First-principles data

| compound | symmetry | functional | result |
|---|---|---|---|
| triclinic Zn<sub>3</sub>Ni<sub>36</sub>RhO<sub>40</sub> | P-1, #2 | HSE06 hybrid DFT | cell volume V (80 atoms) 736.0 Å³ |
| In3Ga2N4As | R3m | PET-OMAD-S (machine-learned potential) | volume of the unit cell (hexagonal axes) 477.1 Å³; number of formula units Z 3; volume per atom 15.90 Å³ |
| cubic In<sub>4</sub>As<sub>3</sub>P | P-43m, #215 | DFT (PBEsol) | conventional cell volume 223.8 Å³; number of formula units Z 1 |
| MoWCrPdN | Pmmm | DFT (PBEsol) | cell volume V (Z = 1) 63.05 Å³ |
| double perovskite cesium silver indium bromide | - | r2SCAN meta-GGA | conventional cell volume (Z = 4) 1355 Å³ |
| orthorhombic GaS (gallium(II) sulfide) | Pnnm, #58 | DFT-LDA | volume of the conventional unit cell 152.6 Å³; number of formula units Z 4; volume per atom 19.07 Å³ |
| tetragonal KNa<sub>4</sub>H<sub>4</sub>F | I4/m, #87 | r2SCAN+rVV10 | cell volume 299.0 Å³; number of formula units Z 2 |
| monoclinic Al<sub>4</sub>Ti<sub>3</sub>O<sub>12</sub> | C2/m, #12 | HSE06 hybrid DFT | unit cell volume (Z = 2) 389.5 Å³ |
| monoclinic LiSc<sub>2</sub>NbO<sub>6</sub> | P2<sub>1</sub>/c, #14 | SevenNet-0 (machine-learned potential) | unit cell volume (20 atoms) 229.3 Å³; volume per atom 11.47 Å³ |
| monoclinic In<sub>4</sub>BAs<sub>3</sub>Sb<sub>2</sub> | Cm, #8 | r2SCAN+rVV10 | volume of the conventional unit cell (Z = 2) 540.1 Å³ |
| Li2CdSb | Fm-3m | PET-MAD-S 1.6 (machine-learned potential) | unit-cell volume (Z = 4) 309.7 Å³ |
| SiGeS2Se2 | P-3m1 | r2SCAN+rVV10 | cell volume V 123.9 Å³; number of formula units Z 1; volume per atom 20.66 Å³ |
| tetragonal LuScAs<sub>2</sub>O<sub>8</sub> | I-4, #82 | optB88-vdW | cell volume V (Z = 2) 264.6 Å³ |
| rhombohedral MgZnSe<sub>2</sub> | R3m, #160 | DFT-LDA | cell volume V (hexagonal axes, 12 atoms) 280.7 Å³ |
| cubic Lu<sub>3</sub>Co<sub>6</sub>Ga<sub>2</sub> | Im-3m, #229 | DFT (PBE) | unit cell volume (Z = 4) 675.8 Å³; volume per atom 15.36 Å³ |
| trigonal HfZrSe<sub>4</sub> | P-3m1, #164 | PBE+D3(BJ) | volume of the conventional unit cell 145.6 Å³; number of formula units Z 1 |
| orthorhombic Ir<sub>2</sub>C | Pnnm, #58 | r2SCAN meta-GGA | cell volume V 72.35 Å³; number of atoms in the cell 6 |
| trigonal Cd<sub>3</sub>Mg<sub>3</sub>Se<sub>5</sub>Te | P3m1, #156 | HSE06 hybrid DFT | volume of the unit cell (Z = 1) 345.6 Å³; volume per atom 28.80 Å³ |
| monoclinic K<sub>2</sub>HfCl<sub>2</sub>Br<sub>4</sub> | C2/m, #12 | r2SCAN meta-GGA | unit cell volume (18 atoms) 569.5 Å³; volume per atom 31.64 Å³ |
| Lu2CuO4 | I4/mmm | MACE-MPA-0 (machine-learned potential) | cell volume (Z = 2) 166.5 Å³; volume per atom 11.89 Å³ |
| orthorhombic LiCuCl<sub>3</sub> | Cmc2<sub>1</sub>, #36 | r2SCAN+D3(BJ) | unit-cell volume (Z = 4) 393.7 Å³ |
| NbTaTi6Si8 | Pmm2 | DFT (PBE) | unit cell volume 240.9 Å³; number of atoms in the cell 16 |
| tetragonal Rh<sub>3</sub>P<sub>2</sub> | P-4m2, #115 | PET-MAD-S 1.6 (machine-learned potential) | conventional cell volume 69.70 Å³; number of formula units Z 1; volume per atom 13.94 Å³ |
| Y3IrAl3Sn2 | P-62m | r2SCAN meta-GGA | unit cell volume (9 atoms) 196.3 Å³ |